r2SCAN gives Sr3YIn4 in P4/mmm an electrons per atom (filled shells, Y 4d) of 2.1, a band centre from the Fermi level (filled shells, Y 4d) of -1.97 eV, an electrons per atom (filled shells, In 5s) of 1.5, a band centre from the Fermi level (filled shells, In 5s) of -5.31 eV, an electrons per atom (filled shells, In 5p) of 2.6 and a band centre from the Fermi level (filled shells, In 5p) of -1.45 eV.